Computed values

Calculations on TlTmIn₂Cl₆ in R3̄ with r²SCAN+rVV10 (remark: 4f levels left out) yield an E_hull of 32 meV/atom, a volumetric mass density of 4.39 g/cc and an energy of formation including the spin-orbit interaction of -1.692 eV per atom.

Calculations on henmilite Ca2Cu[B(OH)4]2(OH)4 in P-1 with r²SCAN yield an E_hull of 0.0 meV/atom, a cohesive energy Ec of 4.51 eV per atom and a volumetric mass density of 2.57 g/cc. In the lab, Ca2Cu(OH)4(B(OH)4)2 (henmilite, P-1) shows a density of 2.523 g/cm³ (X-ray density, X-ray diffraction).

With r²SCAN+U, we obtain for β-nickel pyroarsenate an E_hull of 34 meV/atom and a volumetric mass density of 4.93 g/cc.

Calculations on MgMn₄Si₈O₂₂ in P1 with r²SCAN+U yield an E_hull of 73 meV/atom and a volumetric mass density of 3.25 g/cc.

With r²SCAN, we obtain for Sr₂LaNbO₆ in C2/m an E_hull of 32 meV/atom, a cohesive energy Ec of 6.37 eV per atom and a volumetric mass density of 5.50 g/cc.

With r²SCAN+rVV10, we obtain for MoSe₄Cl in P1̄ an E_hull of 18 meV/atom, a cohesive energy Ec of 3.54 eV per atom and a volumetric mass density of 5.12 g/cc.

With r²SCAN, we obtain for LaBi₃O₄Cl₄ in Amm2 an E_hull of 5 meV/atom, a cohesive energy Ec of 4.22 eV per atom, a volumetric mass density of 7.00 g/cc and an energy of formation including the spin-orbit interaction of -1.827 eV per atom.

With r²SCAN+U, we obtain for manganese niobate in C2/m an E_hull of 44 meV/atom and a volumetric mass density of 4.88 g/cc. Experimentally, MnNb2O6 (manganocolumbite, Pbcn) has a density of 5.28 g/cm³.

With r²SCAN+rVV10, we obtain for La₃AlCrSe₇ in P1 an E_hull of 0.0 meV/atom, a cohesive energy Ec of 5.09 eV per atom and a volumetric mass density of 5.69 g/cc.

Calculations on Tl₄Pm₃YS₈ in R3̄m with r²SCAN+rVV10 (remark: 4f levels left out) yield an E_hull of 2 meV/atom, a volumetric mass density of 6.17 g/cc and an energy of formation including the spin-orbit interaction of -1.669 eV per atom.

With r²SCAN, we obtain for Rb5ErMo4O16 in P2/c (remark: 4f levels left out) an E_hull of 0.0 meV/atom and a volumetric mass density of 4.34 g/cc.

Calculations on LaFeO₄ in I4₁/amd with r²SCAN+U yield an E_hull of 204 meV/atom and a volumetric mass density of 4.76 g/cc.

With r²SCAN+U, we obtain for CsGdFeO₃ in P2₁/m an E_hull of 163 meV/atom and a volumetric mass density of 5.78 g/cc.

With r²SCAN, we obtain for La₅V₃O₇Se₆ in Pmmn (remark: One compound that might be among its lowest competing phases, La13V7O15Se16 (space group Cmc2_1, with 102 atoms in its primitive cell), went uncalculated, so the energy above the hull may be too low) an E_hull of 0.0 meV/atom.

With r²SCAN, we obtain for AuAlCr4S8 in F-43m an E_hull of 12 meV/atom, a cohesive energy Ec of 4.18 eV per atom, a volumetric mass density of 4.49 g/cc and an energy of formation including the spin-orbit interaction of -0.994 eV per atom.

With r²SCAN+U, we obtain for NiCr(PO4)2 in P1 an E_hull of 120 meV/atom and a volumetric mass density of 3.61 g/cc.